compound & symmetry & theory & result \\
\hline
HfTi2Mn2H2 & I4/mmm & r²SCAN & cell volume (Z = 2) 175.4 Å³; volume per atom 12.53 Å³ \\
rock salt SrS & - & r2SCAN+rVV10 & cell volume (Z = 4) 217.8 Å³; volume per atom 27.22 Å³ \\
IrNiGe & Pmn2_1 & PET-OMat-S (machine-learned potential) & cell volume 162.3 Å³; number of formula units Z 4 \\
NiAl2 & P-3m1 & rSCAN & cell volume 40.43 Å³; number of formula units Z 1 \\
Ga7As3Sb4 & R3 & GGA-PBEsol & cell volume (hexagonal axes, 42 atoms) 1088 Å³ \\
AgPd2Sn & Pmm2 & MACE-MPA-0 (machine-learned potential) & cell volume (8 atoms) 138.8 Å³ \\
RbKInF5 & Pmmm & GGA-PBEsol & cell volume (8 atoms) 162.8 Å³; volume per atom 20.35 Å³ \\
Ag3AsS4 & I-42m & HSE & cell volume (Z = 2) 369.9 Å³ \\
BiSBr & P3m1 & vdW-DF3-opt1 & cell volume 87.39 Å³; number of formula units Z 1 \\
CoIn3 & P42/mnm & revTPSS & cell volume 317.4 Å³; number of atoms in the cell 16 \\
RbAgTe & P6_3/mmc & r2SCAN+rVV10 & cell volume (6 atoms) 200.5 Å³ \\
half-Heusler LuPtBi & F-43m & AM05 & cell volume (12 atoms) 285.1 Å³ \\
A15 V3Si & Pm-3n & rev-vdW-DF2 & cell volume 102.2 Å³; number of atoms in the cell 8 \\
Ti4GaC2P & P-6m2 & r²SCAN & cell volume 105.0 Å³; number of formula units Z 1; volume per atom 13.13 Å³ \\
BaSm2CoO5 & Immm & r2SCAN+U & cell volume 261.5 Å³; number of formula units Z 2 \\
Sr6IrO & P-31m & GGA-PBEsol & cell volume (Z = 1) 307.0 Å³; volume per atom 38.37 Å³ \\